## Pd(001)/Nb2O5(110) (B-type pentoxide type) stack
r2SCAN+rVV10 results
separation between the metal and substrate slabs: 1.93 angstrom